r²SCAN + spin-orbit coupling run on In4Se3 (Pnnm) (remark: The undoped crystal's own electrons and holes change the coefficient by 10 μV/K or more up to 10¹⁸ per cm³ at 600 K and up to 10¹⁹ at 900 K, and the second set's often at heavier doping and lower temperature too. Those values, of which some even have their sign reversed, hang on the gap, and on giving electrons and holes the same relaxation time. r2SCAN usually makes a gap too narrow. HSE06 gives these bands a gap of 0.59 eV) finished: undoped Seebeck coefficient (c, 300 K) = -577 μV/K, undoped Seebeck coefficient (c, 600 K) = -311 μV/K, undoped Seebeck coefficient (c, 900 K) = -238 μV/K
r²SCAN+rVV10 run on Al5SbAs4 (I-4), neutral vacant Al site finished: change of the net moment by a vacancy = 0.00 μB